First-principles data

Cl6 Na1 Pu1 (P-31m, #162) by r2SCAN+rVV10 → formation energy -1.81 eV/atom